DFT results

Compound	Symmetry	Case	Functional	Computed Eg [eV]
Pd₂AuTe₆ (palladium gold telluride)	P3̄1m	P3̄1m ordering, 33% unlike pairs	HISS	0.0
GaN₀.₉₃₃Sb₀.₀₆₇	F4̄3m	randomly mixed alloy	DFT-HSE06	0.9
AlBNP	Pmc2₁	(001) biaxial strain, ε = +1%	HSE12s	1.5
Ca₂Ir₂Ga intermetallic	C2/c	-	DFT-r2SCAN	0.0
LiBa₂Fe₂N₃ (lithium barium iron nitride)	C2/c	-	DFT-HSE06	1.5
CdCuAgSiTe₄	I4̄	-	HSE06+D3	1.3
ordered In₂Se₀.₅S₂.₅	Pmmn	-	r²SCAN+rVV10	0.8
KCa₂LaF₈ (potassium calcium lanthanum fluoride)	I4/mmm	-	DFT-HSE06	8.9